Simulation summary

Within DFT-HSE06, Mg2Zn3CdS2Se4 [P1, No. 1] (-3% equibiaxial strain in (100)) is found to have a longest distance from Mg to its first shell of neighbours of 2.558 Å and a strain normal to the (100) plane of 2.231 %. Within DFT-r2SCAN, MgCd2HgS4 [Pm, No. 6] (under uniaxial strain of +2.4% in the [001] direction) is found to have a longest distance from Mg to its first shell of neighbours of 2.475 Å and a mean transverse strain of -0.855 %.